Crystal  Symmetry  System  Functional  Result
Al₂BAs₃  I4̄m2, No. 119  +0.75% biaxial strain in the (001) plane  DFT (r2SCAN)  lowest optical phonon frequency at Γ (imaginary shown as negative) 95.17 1/cm; Tr(κL)/3 at 300 K 43.35 W/m-K; lattice thermal conductivity perpendicular to the c axis at 300 K 48.66 W/m-K; lattice thermal conductivity (κxx + κyy + κzz)/3 at 300 K with one isotope per element 43.60 W/m-K
HfTe2  P63mc  on the lattice of TiTe2  r2SCAN+rVV10  lowest optical phonon frequency at Γ (imaginary shown as negative) 23.24 1/cm
Li₃NpO₄  Fmmm, No. 69  -  SevenNet-l3i5 (machine-learned potential)  lowest optical phonon frequency at Γ (imaginary shown as negative) 77.36 1/cm
Sr₂CdCu  R3m, No. 160  -  MACE-MPA-0 (machine-learned potential)  lowest optical phonon frequency at Γ (imaginary shown as negative) 71.80 1/cm